Computed values

PBEsol run on TaNbN2 in Imm2, -3% biaxial strain in the (001) plane, other dimensions held finished: mean NN distance = 2.155 angstrom, minimum first-shell distance around N = 2.151 angstrom, longest N–neighbour distance in the first coordination sphere = 2.223 angstrom
r2SCAN+rVV10 run on K2PdI4 in I4/mmm finished: K 3p orbital occupancy per atom = 6.0, K 3p-band center vs. VBM (occupied states) = -13.13 eV, Pd 4d orbital occupancy per atom = 9.2, Pd 4d-band center vs. VBM (occupied states) = -1.81 eV, I 5p orbital occupancy per atom = 5.4, I 5p-band center vs. VBM (occupied states) = -1.75 eV
r2SCAN+rVV10 run on C6H4CuN4O2 in #19 finished: electron effective mass along c = 33 m_0
r2SCAN run on ZrTiGe2Sb2 in P4mm finished: e-ph resistivity at 300 K (I ∥ ab) = 19.66 uOhm cm, c-axis ρe-ph at 300 K = 77.98 uOhm cm, EPC constant λ = 0.362, average distance an electron travels between collisions at 300 K = 7.797 nm
LDA run on In3Fe2 in #164 finished: single-crystal elastic constant C13 = 45.20 GPa, single-crystal elastic constant C33 = 228.3 GPa, single-crystal elastic constant C44 = 46.93 GPa, highest spin moment of any atom = 2.093 μB, E_MCA (positive: easy axis, negative: easy plane) = 0.014 meV/atom, E_MCA/V (easy axis positive) = 0.131 MJ/m³
r2SCAN with spin–orbit coupling run on Bi2HoO4Cl in #123, holes finished: S at carrier concentration 1e+18 cm⁻³ and T = 900 K = 763 uV/K, S at carrier concentration 1e+19 cm⁻³ and T = 900 K = 565 uV/K, S at carrier concentration 1e+20 cm⁻³ and T = 900 K = 369 uV/K, S at carrier concentration 1e+21 cm⁻³ and T = 900 K = 188 uV/K
r2SCAN run on Nb5SnSe8 in #12 finished: N_5s(EF) of Sn in states/(eV·Sn atom) = 0.015, N_5p(EF) of Sn in states/(eV·Sn atom) = 0.29, N_4d(EF) of Nb in states/(eV·Nb atom) = 0.77, N_4p(EF) of Se in states/(eV·Se atom) = 0.10
rev-vdW-DF2 run on ordered PtS1.5Se0.5 in #11, 2D slab, number of layers: 2 finished: surface EA = 5.0 eV
r2SCAN run on Ge2As2S7 in Pc finished: mean atomic volume = 30 Å³ per atom
r2SCAN+rVV10 run on CrInSe3 in #62 finished: largest sphere-integrated spin magnetisation = 2.94 μB, mean spin-splitting energy over the uppermost 1 eV of the occupied bands = 0.020 eV, average spin splitting in the lowest 1 eV of unoccupied states = 0.009 eV, ΔE (lowest non-altermagnetic order minus lowest altermagnetic order) = 2.1 meV per magnetic atom
r2SCAN run on SnZnAsP in #160 finished: As 4s-band center vs. VBM (occupied states) = -11.20 eV, As 4p orbital occupancy per atom = 3.7, As 4p-band center vs. VBM (occupied states) = -3.37 eV, P 3p orbital occupancy per atom = 4.3, P 3p-band center vs. VBM (occupied states) = -2.76 eV
r2SCAN run on OsClBr3 in #9, Fe_Os, substitution level 1/6 finished: net spin magnetisation per cell = 16 μB, highest spin moment of any atom = 3.840 μB
r2SCAN run on V6FeGa in Pm-3 finished: interband part of Im ε(ω) at a photon energy of 3 eV = 20, interband part of Im ε(ω) at a photon energy of 5 eV = 11
r2SCAN run on Al17Mg2 in #166 finished: highest phonon frequency ω_max = 449 1/cm, ⟨ωph⟩ = 206 1/cm, Debye characteristic temperature from the first moment of the phonon spectrum = 395 K, largest gap in the vibrational density of states (VDOS) = 0 1/cm, zero-point energy (ZPE) = 38.3 meV/atom, cv at 298 K = 0.850 J/g·K
PBEsol+D3(BJ) run on CuAg2RbS2 in #139 (remark: without LO-TO splitting) finished: maximum zone-center phonon frequency (no LO-TO splitting) = 454 1/cm
r2SCAN run on Mn2RuGa in F-43m finished: largest local moment = 3.69 μB, spontaneous magnetization = 0.00 T, spin polarization ratio at the Fermi energy (absolute value) = 0.00 %, energy gain of the FM state over the most stable alternative spin configuration = -166 meV per magnetic atom [experimental value: Mn2RuGa (C1b, F-43m): saturation magnetisation 0.093 T (film on MgO)]
r2SCAN+U run on BaCuFeCmO5 in #99 finished: shortest Fe–O distance = 1.84 angstrom, shortest Cu–O distance = 1.97 angstrom, dNN(Cm–O) = 2.45 angstrom, shortest Ba–O distance = 2.78 angstrom
r2SCAN+D3(BJ)-ATM run on rock-salt ScS in Fm-3m, Y substituting for Sc, 1 in 27 finished: electronic DOS in a window of about ±0.4 eV centered on the Fermi energy = 0.494 states/eV per atom
r2SCAN shifted to the HSE06 gap run on PaNiKS3 in #63 finished: n∞ = 2.82, optical dielectric constant = 7.93, RI at 589 nm = 3.57, birefringence in the long-wavelength limit = 0.808, birefringence value (Δn) at λ = 589 nm = 1.562, direct-transition absorption onset at α = 1 × 10⁴ cm⁻¹ = 1.60 eV
r2SCAN run on Ga4PtBa in #51 finished: formation energy from the elements = -0.6 eV per atom
r2SCAN+rVV10 run on ordered Y2Te2.5Se0.5 in #12 finished: interband part of Im ε(ω) at a photon energy of 0.5 eV = 0.14, interband part of Im ε(ω) at a photon energy of 0.75 eV = 0.13, interband part of Im ε(ω) at a photon energy of 1 eV = 0.08, interband part of Im ε(ω) at a photon energy of 1.25 eV = 0.09, interband part of Im ε(ω) at a photon energy of 1.5 eV = 0.12, interband part of Im ε(ω) at a photon energy of 2 eV = 4.9
r2SCAN run on GdRuIrGe2 in I-4m2 finished: formation energy from the elements = -0.8 eV per atom
r2SCAN run on Gd2CN2O2 in #164 (remark: doubtful) finished: conduction-band effective mass = 3.39 m_0
r2SCAN run on TaZrLaN3 in #11 finished: shortest Ta–N distance = 2.15 angstrom, shortest Zr–N distance = 2.29 angstrom, shortest La–N distance = 2.51 angstrom
r2SCAN+U run on W2ZnO6 in #9 finished: opposite-spin valence band edge below the VBM = 0.01 eV, CBM offset between the two spin channels = 0.36 eV
PBEsol run on HgMg2SSe2 in P3m1 finished: lowest zone-center optical phonon frequency (negative if imaginary) = 28.03 1/cm
rVV10 run on SiSSe in #46, (010)-plane biaxial strain: -1% (remark: doubtful: it relaxed to a cell whose proportions differ from the given one's by over 8%) finished: lowest zone-center optical phonon frequency (negative if imaginary) = 67.59 1/cm
r2SCAN+rVV10 run on Al2Sr2BaP4 in #12 finished: modulus of elasticity in shear = 24.5 GPa, Young's modulus E = 60.6 GPa, Poisson ratio = 0.24, density = 3.33 g/cm^3, bulk modulus B = 33.6 GPa, universal elastic anisotropy index = 1.6
r2SCAN+rVV10 run on ZrS2(0001) (P-3m1)/4H SiC(0001)A interface finished: closest atomic contact across the interface = 2.30 angstrom
r2SCAN+rVV10 run on Cu3Sn(001) (Pmmn)/Mg(0001) (P6_3/mmc) interface, lattice match 2 finished: work of separation = 1.59 J m⁻², closest atomic contact across the interface = 2.68 angstrom, work function difference (Cu3Sn minus Mg) = 0.781 eV
r2SCAN+U run on ludwigite (Mg2FeO5B) finished: formation energy from the elements = -2.6 eV per atom
r2SCAN with HSE06 band edges run on LaPdSbO6 in P312, Sb vacancy, in equilibrium with the phases into which the crystal would decompose finished: E_f(q = -3, EF = E_VBM) = 13.56 eV, E_f(q = -5, EF = E_VBM) = 19.28 eV